With PET-OMAD-S (machine-learned potential), we obtain for Al2AsInP2 (Imm2) a formation energy per atom of -0.4 eV/atom.